Calculated properties

hexagonal ZrAgSn in P63mc | LAK | unit cell volume (Z = 2) 131.3 Å³
hexagonal V3Se4 in P63/m | r²SCAN | unit cell volume 300.0 Å³ | number of formula units Z 2 | volume per atom 21.43 Å³
orthorhombic RuPt4 in Immm | GGA-PBEsol | unit cell volume 146.6 Å³ | number of formula units Z 2
trigonal MgZn2O3 in P-3m1 | rigid-ion Morse (force field) | unit cell volume (6 atoms) 55.25 Å³
AlBN2 in Pmn21 | PET-MAD-S 1.6+D3(BJ) (machine-learned potential) | unit cell volume (Z = 2) 63.43 Å³
MoGeSi in I4mm | GGA-PBEsol | unit cell volume 84.24 Å³ | number of formula units Z 2
Pb5HgS3Te3 in P3m1 | PET-MAD-S 1.6 (machine-learned potential) | unit cell volume 464.0 Å³ | number of formula units Z 1
orthorhombic Rh5Sn in Cmmm | GGA-PBEsol (remark: doubtful: it relaxed to a cell whose proportions differ from the given one's by over 8%) | unit cell volume (Z = 2) 173.0 Å³
rhombohedral RbFe(CO3)2 in R3 | r2SCAN+U+rVV10 | unit cell volume (hexagonal axes) 401.1 Å³ | number of formula units Z 3 | volume per atom 13.37 Å³
MoFe3 in P63/mmc | EAM (force field) | unit cell volume 100.5 Å³ | number of atoms in the cell 8
tetragonal Ra2SeF2 in I4/mmm | PET-MAD-S 1.6 (machine-learned potential) | unit cell volume 276.9 Å³ | number of formula units Z 2
hcp aluminium in P63/mmc | GGA-PBEsol | unit cell volume 32.65 Å³ | number of atoms in the cell 2
rhombohedral CaBiF6 in R-3 | r²SCAN | unit cell volume (hexagonal axes) 422.9 Å³ | number of formula units Z 3
zeta-diniobium pentoxide | PBE+D3(BJ) | unit cell volume (28 atoms) 338.6 Å³
trigonal Pb4SiGe3 in P3m1 | GGA-PBEsol | unit cell volume 247.9 Å³ | number of atoms in the cell 8
hexagonal NbVN2 in P-6m2 | GGA-PBEsol | unit cell volume 38.22 Å³ | number of formula units Z 1 | volume per atom 9.556 Å³
orthorhombic Ca4SiGeO8 in Cmmm | SevenNet-l3i5 (machine-learned potential) | unit cell volume (28 atoms) 321.9 Å³
Zr2IrNi3Si4 in P-4m2 | SG4 | unit cell volume (Z = 1) 138.1 Å³
SrCaCo4N4 in I422 | WC | unit cell volume (20 atoms) 281.1 Å³
trigonal Ir2CoPdSi2 in P3m1 | PET-OMat-S (machine-learned potential) | unit cell volume (12 atoms) 161.1 Å³
trigonal PbSbAsO6 in P312 | GGA-PBEsol | unit cell volume (Z = 1) 124.3 Å³ | volume per atom 13.81 Å³
trigonal Pt2Se3Te in P3m1 | rev-vdW-DF2 | unit cell volume 133.7 Å³ | number of formula units Z 1
rhombohedral La2LuAlO6 in R-3 | PET-OMat-S (machine-learned potential) | unit cell volume (hexagonal axes) 387.1 Å³ | number of atoms in the cell 30
trigonal NbMoSe3Te in P3m1 | LDA | unit cell volume (Z = 1) 128.4 Å³
tetragonal Ga2S5 in I4/m | PET-MAD-S 1.6+D3(BJ) (machine-learned potential) | unit cell volume (Z = 2) 285.2 Å³
monoclinic CuHg(SeO3)2 in P21/c | r²SCAN | unit cell volume 592.8 Å³ | number of atoms in the cell 40
trigonal LuTa2N2 in P-3m1 | r²SCAN | unit cell volume 65.45 Å³ | number of formula units Z 1
Mg3ZnO4 in Pm-3m | PBE+D3 | unit cell volume 76.14 Å³ | number of formula units Z 1
LuTaAs2 in P63/mmc | r2SCAN+rVV10 | unit cell volume 156.8 Å³ | number of atoms in the cell 8
monoclinic InAl3BAs5 in Cm | r²SCAN | unit cell volume 436.3 Å³ | number of atoms in the cell 20
Na2ZnS2 in Ibam | GGA-PBEsol | unit cell volume (20 atoms) 413.0 Å³ | volume per atom 20.65 Å³
tetragonal MoPt2 in I4/mmm | HSE | unit cell volume 89.88 Å³ | number of atoms in the cell 6